DFT results

According to r²SCAN, Pb2ZnTeO6 (space group C2/m) has an atomic volume of 12.9 Å^3/atom.
According to r2SCAN+rVV10, the (10-14) face of HgSn2As2 (space group R-3m) has a specific surface energy of 0.50 J/m^2.
At the r2SCAN+U+rVV10 level, Fe2PtCl8 (space group C2/m) shows a mean Bader atomic volume of iron of 10.9 Å^3, a mean Bader atomic volume of platinum of 21.8 Å^3 and a mean Bader atomic volume of chlorine of 30.0 Å^3.
At the PET-OMat-S (machine-learned potential) level, MoNi2Cu (space group P4/mmm) (remark: without LO-TO splitting) shows a top zone-centre optical mode of 259 cm⁻¹.
At the PBEsol level, Mn4HgO5 (space group I4/m) shows a density of states N(E) averaged over approximately EF ± 0.2 eV of 0.365 states/eV per atom, a spin polarisation of the electronic states near the Fermi level of 75.87 % and a maximum local spin moment of 4.298 μB.
At the r2SCAN with HSE06 band edges level, a V_F center in IrF3 (space group R-3c) (remark: further charges may be stable) shows a ZPL energy for hole capture by the -1 charge state of 1.62 eV, a relaxation energy for hole capture in charge state -1 of 0.17 eV, an average vibrational quantum for hole capture by a center of charge -1 of 38 meV, a lower bound on the HR factor for hole capture at charge -1 of 4.5, a crossing-point barrier for nonradiative multiphonon hole capture by the center in charge state -1 of 3.11 eV and a free-to-bound emission peak (radiative hole capture, initial q = -1) of 1.45 eV.
At the r²SCAN level, an Ag_Rh center (next to 3 Ir and 9 Rh) in IrRh4 (space group R-3m) (1 in 28) shows a density of states N(E) averaged over approximately EF ± 0.4 eV of 1.248 states/eV per atom.
According to r²SCAN, Ni9IrGe2 (space group P4/mmm) has a spectral width of the hyperbolic regime of 0.00 eV and a mean imaginary part of the interband dielectric function from 800 to 2500 nm of 60.